Simulation summary

| Formula | Space group | Method | Remark | Result |
|---|---|---|---|---|
| Ti2CoGe | Pmc21 | r2SCAN meta-GGA | - | conventional cell volume 117.9 Å³; number of atoms in the cell 8 |
| InGaS3 | R-3 | r²SCAN+D3(BJ) | - | conventional cell volume (hexagonal axes) 597.2 Å³; number of atoms in the cell 30 |
| MoPd2 | Immm | EAM (force field) | - | conventional cell volume 95.06 Å³; number of formula units Z 2; volume per atom 15.84 Å³ |
| BaMnP | P4/nmm | r2SCAN meta-GGA | doubtful | conventional cell volume (6 atoms) 153.4 Å³ |
| rhombohedral aluminium carbide | - | r2SCAN meta-GGA | - | conventional cell volume (hexagonal axes) 240.0 Å³; number of formula units Z 3; volume per atom 11.43 Å³ |
| Hg2SnCl6 | C2/m | r2SCAN meta-GGA | - | conventional cell volume (Z = 2) 498.1 Å³ |
| NaLiTiSe3 | Cm | r2SCAN meta-GGA | - | conventional cell volume 263.5 Å³; number of atoms in the cell 12 |
| PtAu3 | Pmmm | DFT-LDA | - | conventional cell volume 65.24 Å³; number of formula units Z 1 |
| C4H10F4SnS2 | P2_1/c | rVV10 | - | conventional cell volume (84 atoms) 890.0 Å³; volume per atom 10.60 Å³ |
| lanthanum(III) chloride (LaCl3) | Fm-3m | PET-OMat-S (machine-learned potential) | - | conventional cell volume 362.1 Å³; number of formula units Z 4 |
| KH | Fm-3m | DFT-LDA | - | conventional cell volume (8 atoms) 165.0 Å³ |
| K2Co3O6 | P1 | r²SCAN+U+rVV10 | - | conventional cell volume (11 atoms) 147.0 Å³ |